Simulation summary

monoclinic potassium lanthanum tetraphosphate (KLaP4O12) (P21, #4) by r2SCAN → specific heat at constant volume at 298 K 0.588 J/g·K
Ba4Te3S (Pmmm) by r2SCAN+rVV10 → specific heat at constant volume at 298 K 0.203 J/g·K
monoclinic CuInF5 (C2/c, #15) by r2SCAN → specific heat at constant volume at 298 K 0.544 J/g·K
Ag3SbS4 (I-42m) by r2SCAN → specific heat at constant volume at 298 K 0.325 J/g·K
hexagonal Er3CuGeS7 (P63, #173) by r2SCAN → specific heat at constant volume at 298 K 0.315 J/g·K
monoclinic Cr(SO4)F (C2/c, #15) by r2SCAN+U → specific heat at constant volume at 298 K 0.680 J/g·K
Bi2MgTe4 (R-3m) by r2SCAN+rVV10 → specific heat at constant volume at 298 K 0.179 J/g·K
triclinic MnTaO4 (P-1, #2) by r2SCAN+U → specific heat at constant volume at 298 K 0.371 J/g·K
rhombohedral ScIn3S6 (R3, #146) by r2SCAN → specific heat at constant volume at 298 K 0.394 J/g·K
monoclinic vanadium dioxide (VO2) (C2/c, #15) by r2SCAN+U → specific heat at constant volume at 298 K 0.649 J/g·K
orthorhombic Y2CrVO8 (F222, #22) by r2SCAN+U → specific heat at constant volume at 298 K 0.544 J/g·K
MgGaRhO4 (P4122) by r2SCAN → specific heat at constant volume at 298 K 0.488 J/g·K
orthorhombic InP4N7 (Pmn21, #31) by r2SCAN → specific heat at constant volume at 298 K 0.509 J/g·K
orthorhombic cesium lead bromide by r2SCAN+rVV10 → specific heat at constant volume at 298 K 0.212 J/g·K
orthorhombic sodium tetrachlorocobaltate (Na2CoCl4) (Pnma, #62) by r2SCAN+U → specific heat at constant volume at 298 K 0.668 J/g·K
Sr2CuTeO6 (I4/m) by r2SCAN → specific heat at constant volume at 298 K 0.433 J/g·K